DFT results

Compound & Space group & Method & Result \\
\hline
La4SnBi2Te & I-4m2 & r2SCAN+rVV10 & 5s orbital population per Te atom (occupied states) 1.6; band center ε_5s − EF of occupied Te states -11.65 eV; 5p orbital population per Te atom (occupied states) 4.4; band center ε_5p − EF of occupied Te states -3.40 eV \\
Ba4CaCu2O6(CO3) & Amm2 & r2SCAN+U & 2p orbital population per O atom (occupied states) 5.1; oxygen 2p band centre (filled states only, valence band top at zero) -2.73 eV \\